Simulation summary

* orthorhombic SrCaCu₂P₂ (space group Pnnm): hybrid DFT (HSE06) calculated minimum direct energy gap 0.65 eV, volumetric mass density 4.43 g/cm³, E_compound − E_competing phases 11 meV atom⁻¹
* rhombohedral Au₃AsSe₃ (space group R3c): hybrid DFT (HSE06) calculated minimum direct energy gap 1.87 eV, calculated Eg^SOC 1.52 eV
* chalcopyrite CuAlS2 (space group I-42d): hybrid DFT (HSE06) calculated minimum direct energy gap 3.15 eV, volumetric mass density 3.44 g/cm³, E_compound − E_competing phases -89 meV atom⁻¹; vs experiment: band gap = 3.58 eV (single crystal, A exciton series limit, low temperature, exciton reflectivity), density = 3.47 g/cm³ (chalcopyrite)
* MgCN2 (space group R-3m): hybrid DFT (HSE06) calculated minimum direct energy gap 5.92 eV